trigonal NbWS3Se (P3m1)
functional: r²SCAN+rVV10
conventional cell volume (6 atoms): 116.9 Å³
volume per atom: 19.49 Å³

orthorhombic K2PdO2 (potassium palladium oxide) (Cmc21)
functional: MACE-MPA-0 (machine-learned potential)
conventional cell volume: 350.8 Å³
number of atoms in the cell: 20
volume per atom: 17.54 Å³

GaGeBi2 (R3m)
functional: r²SCAN+rVV10
conventional cell volume (hexagonal axes, 48 atoms): 1468 Å³
volume per atom: 30.58 Å³

tetragonal TaW4Ge2Si (I4/mcm)
functional: DFT-r2SCAN
conventional cell volume (32 atoms): 482.6 Å³